Q: What does r2SCAN with HSE06 band edges give for a Vac_Pb center in Pb₅Zr₄TiO₁₅ (PZT 80/20) (Cm, #8) (site 2a at -0.0 0 0.8, in the growth that favours it most)?
A: The formation energy at the VBM for charge state +1 is 3.25 eV and the formation energy at the VBM for charge state -2 is 4.04 eV.

Task: estimate the PET-OMAD-S (machine-learned potential) result for Al4PAs3 (R3m) (+1% biaxial strain in the (0001) plane).
Answer: direction-averaged lattice contribution to the thermal conductivity at room temperature 41.23 W/(m·K), lattice thermal conductivity perpendicular to the c axis at room temperature 46.41 W/(m·K) and κl,avg (300 K, no isotope scattering) 41.23 W/(m·K)

Q: What does r2SCAN+D3(BJ) give for ZrSeTe (P2₁/m, #11) (at 8 GPa)?
A: The lattice constant a is 6.035 Å, the unit-cell parameter b is 3.708 Å, the lattice parameter c is 6.447 Å, the crystal density is 6.854 g cm⁻³, the mean nearest-neighbour distance is 2.700 Å and the shortest bond length from Te to its first coordination sphere is 2.826 Å.

Q: What does r²SCAN give for Zr₂SiSb₃ (P4̄m2, #115)?
A: The Vzz at the Zr nucleus is -1.99 ×10²¹ V/m², the Zr quadrupolar asymmetry parameter ηQ is 0.60, the abs(CQ) for Zr is 8.47 MHz, the highest nuclear quadrupole resonance frequency of zirconium is 2.39 MHz, the Vzz at the Si nucleus is -6.43 ×10²¹ V/m² and the Si quadrupolar asymmetry parameter ηQ is 0.00.

Q: What does r2SCAN+rVV10 with HSE06 band edges give for a La_Hg center in ordered Hg₀.₇₅Zn₀.₂₅S (P4̄3m, #215) (in the growth that favours it most)?
A: The formation energy at the VBM for charge state +1 is 0.36 eV and the formation energy at the VBM for charge state 0 is 1.40 eV.

Q: What does r2SCAN+rVV10 give for C₁₂H₁₄CoN₄O₆ (P1̄, #2)?
A: The total magnetic moment per atom is 0.08 μ_B/atom.

Q: What does r²SCAN give for the 119Sn Mössbauer effect in Ta₆MnSn₂ (P6̄2m, #189)?
A: The isomeric shift of Sn referred to CaSnO₃ or SnO₂ is 1.51 mm/s, the Sn quadrupole splitting is -0.83 mm/s, the Vzz at the Sn nucleus is 10.1 ×10²¹ V/m² and the Sn quadrupolar asymmetry parameter ηQ is 0.00.

Q: What does r2SCAN + spin-orbit coupling give for Mn₂PdAu (Pmmm, #47)?
A: The magnetocrystalline anisotropy constant is 0.66 MJ/m³ and the magnetocrystalline anisotropy energy is 0.13 meV per magnetic atom.

Q: What does HSE06 give for the (1 0 1) face of BaZrO₃ (barium zirconium oxide) (Imma, #74) (top layer BaO, then ZrO₂, from the bulk band edges)?
A: The E_vac − E_CBM is -0.08 eV.

Q: What does r2SCAN+rVV10 give for TiTe₂ (titanium(IV) telluride) (P6₃mc, #186)?
A: The barrier height for layer gliding is 1.52 meV Å⁻² and the sliding barrier ΔE_slide (larger value if there are two inequivalent gaps) is 1.52 meV Å⁻².

Task: estimate the r2SCAN+rVV10 result for a Nb₂Se₃(101̄)/rhombohedral Al₂O₃(011̄2) junction (remark: this method failed a lab check: work of separation).
Answer: ideal work of separation 0.462 J m-2

Q: What does r²SCAN give for ordered Zr₀.₇₅Ti₀.₂₅Se₂ (R3̄m, #166)?
A: The computed largest energy gap near the Fermi level is 0.233 eV and the computed HOMO-LUMO gap is 0.233 eV.

Task: estimate the r2SCAN+rVV10 result for Ruddlesden-Popper caesium tetrachlorocadmate.
Answer: energy above the convex hull 0.0 meV atom⁻¹, cohesive energy per atom 3.17 eV/atom and crystal density 3.74 g cm⁻³

Task: estimate the r2SCAN with HSE06 band edges result for a Zn_Zr center in wurtsalt ZnZrN₂ (P3m1, #156) (in equilibrium with the phases into which the crystal would decompose) (remark: further charges may be stable).
Answer: defect formation energy at mid-gap 1.36 eV

Q: What does HSE06 give for HgCd2SSe2 (P3m1) (on the lattice of HgZn2SSe2)?
A: The computed bandgap energy is 1.10 eV.

Q: What does r2SCAN+rVV10 give for La₂Se₂S (Ibam, #72)?
A: The c-axis hole effective mass is 0.29 m_e and the hole effective mass along the a axis is 13 m_e.